Calculated properties

orthorhombic Zr3SbN in Cmcm, no. 63 | DFT-r2SCAN | energy above the convex hull: 5 meV atom⁻¹ | cohesive energy: 6.10 eV/atom | total DOS at the Fermi energy: 0.40 per eV per atom | band value of the electronic specific heat coefficient: 4.70 mJ/(mol K²) | D_calc: 7.46 g/cm3 | ΔH_f (incl. SOC): -1.224 eV/atom
hexagonal Ru7B3 in P63mc, no. 186 | DFT-r2SCAN | energy above the convex hull: 72 meV atom⁻¹ | cohesive energy: 6.41 eV/atom | total DOS at the Fermi energy: 0.81 per eV per atom | band value of the electronic specific heat coefficient: 19.1 mJ/(mol K²) | D_calc: 10.84 g/cm3; vs experimental value: density = 10.789 g/cm³ (X-ray)
hexagonal Y3Mg3RhPt2 in P-62m, no. 189 | DFT-r2SCAN | energy above the convex hull: 10 meV atom⁻¹ | cohesive energy: 4.70 eV/atom | total DOS at the Fermi energy: 0.60 per eV per atom | band value of the electronic specific heat coefficient: 12.78 mJ/(mol K²) | D_calc: 7.29 g/cm3 | ΔH_f (incl. SOC): -0.879 eV/atom
Ag3Al in P-6m2 | PET-OMAD-S (machine-learned potential) | S at 298.15 K: 156.60 J/(mol K)